RhCuAl4 in I422 | GGA-PBEsol | volume of the unit cell: 179.6 Å³ | number of atoms in the cell: 12 | volume per atom: 14.97 Å³
CuAuO2 in R-3m | SevenNet-l3i5 (machine-learned potential) | volume of the unit cell (hexagonal axes): 174.0 Å³ | number of formula units Z: 3
ordered Hf0.5Ti0.5O2 in C2/c | r²SCAN | volume of the unit cell (24 atoms): 251.8 Å³
Si2ON2 in Cmc21 | rVV10 | volume of the unit cell: 242.4 Å³ | number of formula units Z: 4
NaCd2GaSe3S in Cm | r2SCAN+rVV10 | volume of the unit cell: 421.8 Å³ | number of atoms in the cell: 16
Fe3Si in Pm-3n | HSE (remark: doubtful) | volume of the unit cell (8 atoms): 97.20 Å³
Ti6Al2O in P-3m1 | GGA-PBEsol | volume of the unit cell (Z = 1): 132.1 Å³ | volume per atom: 14.68 Å³
AlGaAs2 in Pm | GGA-PBEsol | volume of the unit cell: 364.9 Å³ | number of formula units Z: 4
PtCu3Al4 in Im-3m | LDA | volume of the unit cell (Z = 2): 206.1 Å³ | volume per atom: 12.88 Å³
KPdAu3C6N6 in P312 | GGA-PBEsol | volume of the unit cell: 300.5 Å³ | number of atoms in the cell: 17 | volume per atom: 17.68 Å³
HfTiTa4 in F-43m | BEEF-vdW | volume of the unit cell: 472.1 Å³ | number of formula units Z: 4
RbVBr3 in P63/mmc | r2SCAN+U+rVV10 | volume of the unit cell (Z = 2): 295.8 Å³ | volume per atom: 29.58 Å³
TiBr2 in Fm-3m | r²SCAN | volume of the unit cell: 299.1 Å³ | number of atoms in the cell: 12
Ga3Al5P7As in R3m | MACE-MPA-0 (machine-learned potential) | volume of the unit cell (hexagonal axes): 1013 Å³ | number of formula units Z: 3
MgSe in P42/mnm | GGA-PBEsol | volume of the unit cell: 218.2 Å³ | number of formula units Z: 4 | volume per atom: 27.28 Å³
TiCoSi in P-62m | MACE-MPA-0 (machine-learned potential) | volume of the unit cell: 116.4 Å³ | number of formula units Z: 3 | volume per atom: 12.94 Å³
SnSi7C3Ge5 in R3m | HSE | volume of the unit cell (hexagonal axes, Z = 3): 849.3 Å³
AuCu3-type TmPt3 | PET-OMat (a learned potential that was trained on PBE), at its own relaxed structure and not DFT's | volume of the unit cell: 68.36 Å³ | number of formula units Z: 1
Ba2Ta3O8 in C2/m | r²SCAN | volume of the unit cell: 406.3 Å³ | number of atoms in the cell: 26
Yb2O2(SO4) in C2/c | r²SCAN | volume of the unit cell (36 atoms): 407.9 Å³
Tl7Sb2 in Im-3m | r2SCAN+rVV10 | volume of the unit cell: 1604 Å³ | number of atoms in the cell: 54 | volume per atom: 29.70 Å³
HfMoC in R3m | LDA | volume of the unit cell (hexagonal axes, 9 atoms): 122.3 Å³
SrCaMgIn7 in P-4m2 | GGA-PBEsol | volume of the unit cell: 541.8 Å³ | number of formula units Z: 2
CdSnTe2 in P4mm | rev-vdW-DF2 | volume of the unit cell (Z = 1): 128.0 Å³ | volume per atom: 32.01 Å³
Cu4OS in P-43m | MACE-MPA-0 (machine-learned potential) | volume of the unit cell: 99.12 Å³ | number of atoms in the cell: 6
Cs2CdHgCl6 in Fm-3m | LDA | volume of the unit cell: 1091 Å³ | number of formula units Z: 4
PbMgSiO4 in Cc | GGA-PBE | volume of the unit cell (28 atoms): 422.5 Å³
Cu2MgIn2S5 in C2221 | r²SCAN | volume of the unit cell (Z = 4): 860.0 Å³
FeRhCu2 in I-4m2 | r²SCAN | volume of the unit cell (8 atoms): 98.96 Å³ | volume per atom: 12.37 Å³
Nd2FeCrO6 in P4/mmm | GGA-PBEsol | volume of the unit cell (10 atoms): 108.1 Å³ | volume per atom: 10.81 Å³
LaPd5P2 in Immm | r²SCAN | volume of the unit cell: 270.7 Å³ | number of atoms in the cell: 16
rock-salt BP | GFN1-xTB (tight binding) | volume of the unit cell (8 atoms): 84.40 Å³ | volume per atom: 10.55 Å³